Calculated properties

r²SCAN gives Ca6ZnIn3 in P21/m a dNN(Ca–Zn) of 3.07 angstrom, a dNN(Ca–In) of 3.19 angstrom and a shortest In–In bond length of 3.29 angstrom.
r2SCAN+rVV10 gives K3TaTe3S in R3m a dNN(Ta–S) of 2.23 angstrom, a dNN(Ta–Te) of 2.64 angstrom and a dNN(K–S) of 3.12 angstrom.